Calculated properties

- AgNb(PO4)2 (C2/m): r²SCAN average atomic basin volume of silver from Bader analysis 25.4 Å3, average atomic basin volume of niobium from Bader analysis 8.8 Å3, average atomic basin volume of phosphorus from Bader analysis 2.9 Å3, average atomic basin volume of oxygen from Bader analysis 16.1 Å3
- O5 Sb2 (Cmcm, orthorhombic): r²SCAN average atomic basin volume of antimony from Bader analysis 9.6 Å3, average atomic basin volume of oxygen from Bader analysis 15.2 Å3
- Cu3Nb(PO4)4 (Pm): r²SCAN average atomic basin volume of copper from Bader analysis 9.2 Å3, average atomic basin volume of niobium from Bader analysis 9.3 Å3, average atomic basin volume of phosphorus from Bader analysis 2.8 Å3, average atomic basin volume of oxygen from Bader analysis 14.5 Å3
- As2 F2 O1 Sr2 Ti2 (I4/mmm, tetragonal): r²SCAN average atomic basin volume of strontium from Bader analysis 17.4 Å3, average atomic basin volume of titanium from Bader analysis 10.0 Å3, average atomic basin volume of arsenic from Bader analysis 32.3 Å3, average atomic basin volume of oxygen from Bader analysis 12.4 Å3, average atomic basin volume of fluorine from Bader analysis 14.1 Å3
- Hf1 Pd1 Rh1 Zn1 (F-43m, cubic): r²SCAN average atomic basin volume of hafnium from Bader analysis 12.5 Å3, average atomic basin volume of rhodium from Bader analysis 19.2 Å3, average atomic basin volume of palladium from Bader analysis 18.2 Å3, average atomic basin volume of zinc from Bader analysis 12.4 Å3
- ThZrN2Te (P21/m): r²SCAN average atomic basin volume of thorium from Bader analysis 20.6 Å3, average atomic basin volume of zirconium from Bader analysis 13.0 Å3, average atomic basin volume of nitrogen from Bader analysis 14.7 Å3, average atomic basin volume of tellurium from Bader analysis 42.8 Å3
- WMo11 (Immm): r²SCAN average atomic basin volume of tungsten from Bader analysis 16.9 Å3, average atomic basin volume of molybdenum from Bader analysis 15.5 Å3
- PrVO4 (I41/amd): r²SCAN average atomic basin volume of praseodymium from Bader analysis 16.6 Å3, average atomic basin volume of vanadium from Bader analysis 7.5 Å3, average atomic basin volume of oxygen from Bader analysis 16.2 Å3
- Ra2MgAs2 (Ibam): r2SCAN+rVV10 average atomic basin volume of radium from Bader analysis 34.8 Å3, average atomic basin volume of magnesium from Bader analysis 6.8 Å3, average atomic basin volume of arsenic from Bader analysis 46.3 Å3
- Y5InGe2 (I4/mcm): r²SCAN average atomic basin volume of yttrium from Bader analysis 19.5 Å3, average atomic basin volume of indium from Bader analysis 47.2 Å3, average atomic basin volume of germanium from Bader analysis 33.2 Å3
- Hf2 Ni1 Rh5 (Pbam, orthorhombic): r²SCAN average atomic basin volume of hafnium from Bader analysis 11.7 Å3, average atomic basin volume of nickel from Bader analysis 12.5 Å3, average atomic basin volume of rhodium from Bader analysis 16.3 Å3
- Fe1 O1 Te1 (Cmmm, orthorhombic): r²SCAN average atomic basin volume of iron from Bader analysis 10.2 Å3, average atomic basin volume of oxygen from Bader analysis 13.0 Å3, average atomic basin volume of tellurium from Bader analysis 27.8 Å3
- Cl8 K3 Na3 V1 (R-3m, rhombohedral): r2SCAN+U+rVV10 average atomic basin volume of potassium from Bader analysis 20.6 Å3, average atomic basin volume of sodium from Bader analysis 9.3 Å3, average atomic basin volume of vanadium from Bader analysis 11.8 Å3, average atomic basin volume of chlorine from Bader analysis 34.1 Å3
- Cl8 Ga2 Hf1 Pb1 (P2/m, monoclinic): r2SCAN+rVV10 average atomic basin volume of lead from Bader analysis 24.9 Å3, average atomic basin volume of gallium from Bader analysis 24.5 Å3, average atomic basin volume of hafnium from Bader analysis 11.5 Å3, average atomic basin volume of chlorine from Bader analysis 32.4 Å3
- Ca1 La2 Nb1 O6 (R-3, rhombohedral): r²SCAN average atomic basin volume of calcium from Bader analysis 11.0 Å3, average atomic basin volume of lanthanum from Bader analysis 19.1 Å3, average atomic basin volume of niobium from Bader analysis 9.8 Å3, average atomic basin volume of oxygen from Bader analysis 13.9 Å3
- Cs2 Ni1 P2 S6 (P21/c, monoclinic): r2SCAN+rVV10 average atomic basin volume of cesium from Bader analysis 36.5 Å3, average atomic basin volume of nickel from Bader analysis 11.0 Å3, average atomic basin volume of phosphorus from Bader analysis 10.2 Å3, average atomic basin volume of sulfur from Bader analysis 30.0 Å3